Computed values

| Formula | Space group | Case | Method | Result |
|---|---|---|---|---|
| LaMgCuIn | F-43m | - | r²SCAN | NN La–In separation 3.13 Å; NN Mg–Cu separation 3.13 Å |
| Sr2La2CoW2O12 | R-3m | - | r²SCAN+U | electron eff. mass (ab plane) 1.3 m0; effective mass of electrons along the crystallographic c axis 3.3 m0 |
| CuTh₂LaAs₄ | I4̄2d | - | r²SCAN | shear elastic modulus 42 GPa; E 109 GPa |
| Mn₄ZrSc | F4̄3m | - | PBEsol+DMFT | largest long-lived d-shell local moment in the paramagnetic state 0.756 Bohr magnetons; largest instantaneous d-shell moment m_inst 2.180 Bohr magnetons; effective mass enhancement 1.804 |
| Cs2PaSeI5 | I4mm | - | HSE06 | computed min. direct gap 2.67 eV; computed fundamental gap including spin–orbit effects 2.29 eV; computed E_g^dir (with SOC) 2.39 eV |
| FeAcTeO₆ | P3̄1c | - | r²SCAN+U | tellurium 5s occupation number per atom 0.7; VBM-referenced center of mass of the occupied Te 5s partial DOS -9.22 eV; tellurium 5p occupation number per atom 1.2; VBM-referenced center of mass of the occupied Te 5p partial DOS -5.30 eV; oxygen 2p occupation number per atom 4.9; VBM-referenced center of mass of the occupied O 2p partial DOS -2.53 eV |
| TeSe₂ | R3̄m | arsenic on the selenium site | r²SCAN+rVV10 with HSE06 band edges | (2+/3+) triple donor level above the valence band 0.20 eV; (2+/3+) triple donor level below the conduction band 0.21 eV |
| LuNa₃BrCl₅ | P1 | - | PET-MAD-S 1.6 (machine-learned potential) | K_0 21 GPa |
| Sn₂Hf | Cmcm | -2.25% biaxial strain in the (001) plane | MACE-MPA-0 (machine-learned potential) | strain-induced change in total energy 8.746 meV/atom; average in-plane normal stress (+ tensile, − compressive) -2.743 GPa |
| Cu2NiAg3Al2 | Pm | - | PBEsol | average volume per atom 14.0 Å³/atom |
| Y₈C₃NSe₄ | R3̄m | phosphorus on the selenium site (site 1 of 2), 1 in 8 | PBEsol | substitutional energy 1.18 eV |
| P63/mmc Mg(0001) on Cmcm Nb2B3(010) | - | - | r²SCAN+rVV10 | work of separation 2.69 J m-2; minimum distance across the interface d_min 2.75 Å; work function of Mg minus that of Nb₂B₃ -0.235 eV |
| V₄Zn₃CaO₁₂ | P1̄ | - | r²SCAN+U | zinc 3d occupation number per atom 9.9; VBM-referenced center of mass of the occupied Zn 3d partial DOS -6.09 eV; vanadium 3d occupation number per atom 2.9; VBM-referenced center of mass of the occupied V 3d partial DOS -3.84 eV; oxygen 2p occupation number per atom 5.1; VBM-referenced center of mass of the occupied O 2p partial DOS -4.15 eV |
| BaBF₅ | Pmn2₁ | - | G0W0@HSE06 | min. E_g^dir (G0W0, HSE06 start) 12.71 eV; smallest vertical gap relative to the band gap E_g, both from HSE06-based G₀W₀ 0.00 eV |
| ZrTiSe4 | P2/m | electrons | HSE06 with spin–orbit coupling | Seebeck coefficient at 300 K and a carrier concentration of 1e+18 cm⁻³ -453 μV K⁻¹; Seebeck coefficient at 300 K and a carrier concentration of 1e+19 cm⁻³ -299 μV K⁻¹; Seebeck coefficient at 300 K and a carrier concentration of 1e+20 cm⁻³ -158 μV K⁻¹; Seebeck coefficient at 300 K and a carrier concentration of 1e+21 cm⁻³ -68 μV K⁻¹ |
| antiperovskite InTi₃N | - | - | r²SCAN | small-sphere absorption in water over the 400–700 nm range 12 μm²/μm³; small-sphere absorption in water over the 700–1350 nm range 5.7 μm²/μm³ |
| Ti₄CN₃ | R3̄m | - | r²SCAN | ω_p 6.15 eV; root mean square (RMS) electron velocity on the Fermi surface 6.29 ×10⁵ m/s; interconnect figure of merit ρλ 8.54 ×10⁻¹⁶ Ω m²; smallest principal plasma frequency 5.52 eV; max. plasma freq. 6.44 eV; ρλ product along the best axis 7.89 ×10⁻¹⁶ Ω m² |
| PaPu4O10 | I4/m | - | r²SCAN | average volume per atom 13.2 Å³/atom |
| InAc₂CaN | P4/mmm | - | r²SCAN+rVV10 | computed band-gap energy 0.00 eV |
| In₃Se | Cmmm | - | r²SCAN+rVV10 | real permittivity ε′ at 633 nm -6.0; ε_2 at 633 nm 17 |
| C₂₁H₁₆Cl₂O | C2/c | - | r²SCAN+rVV10 | carbon 2p occupation number per atom 2.8; VBM-referenced center of mass of the occupied C 2p partial DOS -5.04 eV; hydrogen 1s occupation number per atom 0.7; VBM-referenced center of mass of the occupied H 1s partial DOS -5.64 eV; oxygen 2p occupation number per atom 4.6; VBM-referenced center of mass of the occupied O 2p partial DOS -2.76 eV |
| Zn₃Ca₂ | Immm | - | r²SCAN | absorptive part of the interband relative permittivity at 0.5 eV 44; absorptive part of the interband relative permittivity at 0.75 eV 42; absorptive part of the interband relative permittivity at 1 eV 39; absorptive part of the interband relative permittivity at 1.25 eV 25; absorptive part of the interband relative permittivity at 1.5 eV 19; absorptive part of the interband relative permittivity at 2 eV 11 |
| InAgPdCo | Pmmm | - | r²SCAN | formation enthalpy -0.06 eV per atom |
| SrGeP₂O₈ | C2/c | - | r²SCAN shifted to the HSE06 gap | photon energy at which the direct absorption coefficient reaches 1 μm⁻¹ 7.11 eV; computed blueshift of the absorption onset from the bandgap 0.61 eV; photon energy at which the direct absorption coefficient reaches 10 μm⁻¹ 7.72 eV; direct absorption coefficient at 589 nm 0.00 per μm; ideal PCE at 0.5 μm absorber thickness (direct transitions only) 0.0 % |